Calculated properties

the RPA on the volume (on r²SCAN's orbitals) predicts that Th2AlSi2 [Immm] has a RPA atomic volume of 22.41 Å³/atom.